Within r2SCAN+U, NiGeO3 (R-3) (at 300 K) is found to have a phonon thermal conductivity in the a direction inside one 100 nm grain of 10 W m⁻¹ K⁻¹, a b-axis lattice thermal conductivity of a single 100 nm grain of 10 W m⁻¹ K⁻¹ and a κ_L along c in a single 100 nm grain of 8.7 W m⁻¹ K⁻¹.
Within r²SCAN, orthorhombic AgTmSe2 (P2_12_12_1) (T = 300 K) is found to have a phonon thermal conductivity in the a direction inside one 100 nm grain of 0.64 W m⁻¹ K⁻¹, a b-axis lattice thermal conductivity of a single 100 nm grain of 0.62 W m⁻¹ K⁻¹ and a κ_L along c in a single 100 nm grain of 0.72 W m⁻¹ K⁻¹.
rhombohedral CuGdO2 (R-3m) (T = 600 K) was studied in r²SCAN, where its phonon thermal conductivity in the a direction inside one 100 nm grain equals 4.2 W m⁻¹ K⁻¹, its b-axis lattice thermal conductivity of a single 100 nm grain equals 4.2 W m⁻¹ K⁻¹ and its κ_L along c in a single 100 nm grain equals 4.5 W m⁻¹ K⁻¹.
Within r2SCAN+U, monoclinic NiSrSi2O6 (C2/c) (T = 300 K) is found to have a phonon thermal conductivity in the a direction inside one 100 nm grain of 3.9 W m⁻¹ K⁻¹, a b-axis lattice thermal conductivity of a single 100 nm grain of 3.3 W m⁻¹ K⁻¹ and a κ_L along c in a single 100 nm grain of 5.6 W m⁻¹ K⁻¹.
monoclinic Ca4HoO10B3 (Cm) (T = 300 K) was studied in r²SCAN, where its phonon thermal conductivity in the a direction inside one 100 nm grain equals 1.4 W m⁻¹ K⁻¹, its b-axis lattice thermal conductivity of a single 100 nm grain equals 1.3 W m⁻¹ K⁻¹ and its κ_L along c in a single 100 nm grain equals 1.9 W m⁻¹ K⁻¹.
orthorhombic Nb2Ba2O7 (Cmc2_1) (T = 300 K) was studied in r²SCAN, where its phonon thermal conductivity in the a direction inside one 100 nm grain equals 3.8 W m⁻¹ K⁻¹, its b-axis lattice thermal conductivity of a single 100 nm grain equals 0.87 W m⁻¹ K⁻¹ and its κ_L along c in a single 100 nm grain equals 1.8 W m⁻¹ K⁻¹.
Within r2SCAN+U, tetragonal MnCoMg6O8 (P4/mmm) (T = 600 K) is found to have a phonon thermal conductivity in the a direction inside one 100 nm grain of 7.3 W m⁻¹ K⁻¹, a b-axis lattice thermal conductivity of a single 100 nm grain of 7.3 W m⁻¹ K⁻¹ and a κ_L along c in a single 100 nm grain of 6.9 W m⁻¹ K⁻¹.
Within r²SCAN, orthorhombic LiB13C2 (Imma) (T = 600 K) is found to have a phonon thermal conductivity in the a direction inside one 100 nm grain of 9.3 W m⁻¹ K⁻¹, a b-axis lattice thermal conductivity of a single 100 nm grain of 7.0 W m⁻¹ K⁻¹ and a κ_L along c in a single 100 nm grain of 8.6 W m⁻¹ K⁻¹.
SbB2O4F (P32) (at 300 K) was studied in r²SCAN, where its phonon thermal conductivity in the a direction inside one 100 nm grain equals 1.4 W m⁻¹ K⁻¹, its b-axis lattice thermal conductivity of a single 100 nm grain equals 1.4 W m⁻¹ K⁻¹ and its κ_L along c in a single 100 nm grain equals 3.0 W m⁻¹ K⁻¹.
Within r²SCAN, rhombohedral lithium niobite (R3m) (T = 600 K) is found to have a phonon thermal conductivity in the a direction inside one 100 nm grain of 9.4 W m⁻¹ K⁻¹, a b-axis lattice thermal conductivity of a single 100 nm grain of 9.4 W m⁻¹ K⁻¹ and a κ_L along c in a single 100 nm grain of 2.5 W m⁻¹ K⁻¹.
Within r2SCAN+U, monoclinic NiMgGe2O6 (C2/c) (T = 600 K) is found to have a phonon thermal conductivity in the a direction inside one 100 nm grain of 2.9 W m⁻¹ K⁻¹, a b-axis lattice thermal conductivity of a single 100 nm grain of 2.4 W m⁻¹ K⁻¹ and a κ_L along c in a single 100 nm grain of 3.9 W m⁻¹ K⁻¹.
rhombohedral calcium manganate (R-3) (T = 300 K) was studied in r2SCAN+U, where its phonon thermal conductivity in the a direction inside one 100 nm grain equals 6.8 W m⁻¹ K⁻¹, its b-axis lattice thermal conductivity of a single 100 nm grain equals 6.8 W m⁻¹ K⁻¹ and its κ_L along c in a single 100 nm grain equals 4.9 W m⁻¹ K⁻¹.